Calculated properties

Co2 La1 N1 Sn1 (Cmcm) | DFT (r2SCAN) | mean Bader charge (La) 1.64 e | mean Bader charge (Co) 0.00 e | mean Bader charge (Sn) -0.23 e | mean Bader charge (N) -1.42 e
K2 Pt1 Se2 (Immm) | r²SCAN+rVV10 | mean Bader charge (K) 0.79 e | mean Bader charge (Pt) -0.16 e | mean Bader charge (Se) -0.71 e
NiAs-type RhBi (P63/mmc) | DFT (r2SCAN) | mean Bader charge (Rh) -0.46 e | mean Bader charge (Bi) 0.46 e
TaNbPtAu (P4mm) | DFT (r2SCAN) | mean Bader charge (Ta) 1.06 e | mean Bader charge (Nb) 0.92 e | mean Bader charge (Pt) -1.11 e | mean Bader charge (Au) -0.87 e
Ge2 La1 Pt2 (P21/m) | DFT (r2SCAN) | mean Bader charge (La) 1.66 e | mean Bader charge (Pt) -1.10 e | mean Bader charge (Ge) 0.27 e
La3 S6 Y1 (R-3) | r²SCAN+rVV10 | mean Bader charge (La) 1.96 e | mean Bader charge (Y) 2.04 e | mean Bader charge (S) -1.32 e
Bi1 La4 N1 Sn1 (Cmcm) | r²SCAN+rVV10 | mean Bader charge (La) 1.38 e | mean Bader charge (Sn) -2.00 e | mean Bader charge (Bi) -1.75 e | mean Bader charge (N) -1.78 e
BaB2Se4 (Cc) | r²SCAN+rVV10 | mean Bader charge (Ba) 1.51 e | mean Bader charge (B) 0.91 e | mean Bader charge (Se) -0.83 e
B1 C2 Ti4 (Cmcm) | DFT (r2SCAN) | mean Bader charge (Ti) 1.50 e | mean Bader charge (B) -1.94 e | mean Bader charge (C) -2.03 e
Ca3NiPd6Pt2 (R-3m) | DFT (r2SCAN) | mean Bader charge (Ca) 1.40 e | mean Bader charge (Ni) -0.10 e | mean Bader charge (Pd) -0.49 e | mean Bader charge (Pt) -0.57 e
In1 Pt2 Sn1 Sr1 (P21/m) | DFT (r2SCAN) | mean Bader charge (Sr) 1.45 e | mean Bader charge (Pt) -1.25 e | mean Bader charge (In) 0.56 e | mean Bader charge (Sn) 0.49 e
Ag1 Ge1 Pt5 (P4/mmm) | DFT (r2SCAN) | mean Bader charge (Pt) -0.25 e | mean Bader charge (Ag) 0.36 e | mean Bader charge (Ge) 0.87 e